Within r2SCAN shifted to the HSE06 gap, CoAgS2 [P63/mmc] is found to have a calculated absorption onset energy minus bandgap of 1.04 eV, a direct absorption onset at α = 10 μm⁻¹ of 2.43 eV, a direct absorption coefficient at 589 nm of 0.00 per μm and an ideal solar cell efficiency for a 0.5 μm thick absorber with direct absorption only of 7.7 %.
Within r2SCAN meta-GGA, InGeO3 [P-31m] is found to have an In 5s electron count per atom (filled states) of 0.5, an occupied In 5s band centre relative to the VBM of -5.55 eV, an In 5p electron count per atom (filled states) of 0.7, an occupied In 5p band centre relative to the VBM of -3.99 eV, a Ge 4s electron count per atom (filled states) of 0.8 and an occupied Ge 4s band centre relative to the VBM of -7.43 eV.